Computed values

According to GGA-PBEsol, BaNi2As2O8 (R-3) has a unit cell volume (hexagonal axes, 39 atoms) of 496.1 Å³.
According to WC, Pd3AgCu2Sn2 (Pm, #6) has a unit cell volume (Z = 1) of 125.2 Å³.